Computed values

crystal & symmetry & method & n(Au 5d) per atom summed over filled states & occupied Au 5d band centre relative to EF [eV] & n(Ge 4s) per atom summed over filled states & occupied Ge 4s band centre relative to EF [eV] & n(Ge 4p) per atom summed over filled states & occupied Ge 4p band centre relative to EF [eV] \\
\hline
La2Pd4Au2Ge & I4/mmm, No. 139 & r2SCAN & 9.6 & -5.28 & 1.4 & -9.73 & 3.0 & -3.69 \\